{"compound": "In4Al8Fe9", "space_group": "P1", "method": "DFT (PBEsol)", "conventional cell volume [Å³]": 300.0, "number of formula units Z": 1, "volume per atom [Å³]": 14.29}
{"compound": "Al3Pt2", "space_group": "P-3m1", "method": "AM05", "conventional cell volume (5 atoms) [Å³]": 79.15}
{"compound": "SnNb10Ta2C4P7", "space_group": "P-6m2", "method": "DFT (r2SCAN)", "conventional cell volume [Å³]": 352.6, "number of formula units Z": 1}
{"compound": "PtBa", "space_group": "P6_3/mmc", "method": "DFT (PBEsol)", "conventional cell volume (4 atoms) [Å³]": 116.9, "volume per atom [Å³]": 29.23}
{"compound": "Ni3S2", "space_group": "R32", "method": "PET-MAD-S 1.6 (machine-learned potential)", "conventional cell volume (hexagonal axes) [Å³]": 197.2, "number of formula units Z": 3, "volume per atom [Å³]": 13.14}
{"compound": "Co5IrNi3", "space_group": "P31m", "method": "DFT (PBEsol)", "conventional cell volume [Å³]": 97.85, "number of atoms in the cell": 9, "volume per atom [Å³]": 10.87}
{"compound": "MoNbTi3Si3", "space_group": "P4mm", "method": "SevenNet-l3i5 (machine-learned potential)", "conventional cell volume (Z = 1) [Å³]": 122.6}
{"compound": "V2MnO5", "space_group": "Cmcm", "method": "DFT (r2SCAN)", "conventional cell volume [Å³]": 416.6, "number of formula units Z": 4, "volume per atom [Å³]": 13.02}